DFT results

Calculations on Ba$_3$MgPu$_2$O$_9$ (P$\bar{3}$m1) with r²SCAN yield a calculated minimum direct energy gap of 1.08 eV and a calculated band gap including spin-orbit coupling of 1.04 eV. With r²SCAN, we obtain for Ac$_3$MgAlS$_7$ (P6$_3$) an Al–S nearest-neighbor distance of 2.22 angstrom, a Mg–S nearest-neighbor distance of 2.61 angstrom and an Ac–S nearest-neighbor distance of 2.97 angstrom. With r²SCAN, we obtain for Y$_3$Ni$_4$Sn$_2$Si$_2$ (Immm) a density of states at the Fermi energy including spin-orbit interaction of 0.67 per eV per atom. With r²SCAN+rVV10, we obtain for RbKTe2 (P-62m) a density-of-states mass of conduction electrons of 2.5 m_0, an effective density of states in the conduction band at 300 K of 1e+20 cm^-3, a ΔE to next CB of 0.00 eV, a hole effective mass m$_p$* of 1.4 m_0, an effective hole mass for density of states calculations of 2.4 m_0 and a valence-band effective DOS at 300 K of 9.5e+19 cm^-3. With r²SCAN, we obtain for V$_2$Fe$_3$Ge$_2$ (R3m) (300 K) an ω at 50% κ$_{ph}$ accumulation (100 nm grains) of 129 cm-1 and an ω at 90% κ$_{ph}$ accumulation (100 nm grains) of 267 cm-1. With PET-OMat-S (machine-learned potential), we obtain for VPt$_5$ (P4/mmm) a bulk modulus B$_0$ of 230 GPa. With r²SCAN+rVV10 with HSE06 band edges, we obtain for orthorhombic Bi$_2$TeO$_5$(100) on rhombohedral Ba$_2$NF(10$\bar{1}$4) a valence band lineup (Bi$_2$TeO$_5$ measured from Ba$_2$NF) of -1.25 eV and a conduction band lineup (Bi$_2$TeO$_5$ measured from Ba$_2$NF) of 0.00 eV. With rev-vdW-DF2, we obtain for Sr$_2$PbS$_4$ (P2$_1$/m) (constrained to the Sr$_2$GeS$_4$ lattice) a calculated E$_g$ (direct) of 0.956 eV.